We ran r2SCAN on Nb$_{2}$Tc$_{2}$C$_{3}$ (space group C2/m, #12) and found that its magnetic moment is 0.00 μB per formula unit.